When α-KHF2 (space group I4/mcm) is calculated with r²SCAN+rVV10, the conventional cell volume (Z = 4) is 206.7 Å³.
When Y2IrSi (space group Amm2) is calculated with MACE-MPA-0 (machine-learned potential), the volume of the unit cell is 177.3 Å³, the number of formula units Z is 2 and the volume per atom is 22.16 Å³.
We ran r²SCAN+D4 on MgNa2Cl4 (space group Cmmm, orthorhombic) and found that its unit cell volume (Z = 2) is 331.4 Å³.
We ran GGA-PBEsol on CuPt-ordered InSb0.5As0.5 and found that its conventional cell volume (hexagonal axes) is 377.0 Å³ and its number of atoms in the cell is 12.
When LiZr5 (space group P4/mmm, tetragonal) is calculated with PET-MAD-S 1.6 (machine-learned potential), the conventional cell volume is 134.9 Å³ and the number of formula units Z is 1.
When NbSe2Br2 (space group C2/m) is calculated with r²SCAN+D4, the volume of the unit cell (Z = 4) is 524.6 Å³.
When Ba4GeP (space group P4/mmm) is calculated with r²SCAN, the volume of the unit cell (Z = 1) is 242.1 Å³.
We ran MACE-MPA-0 (machine-learned potential) on Ni6Pt2Fe2CuMn (space group I4mm, tetragonal) and found that its unit cell volume is 296.7 Å³ and its number of formula units Z is 2.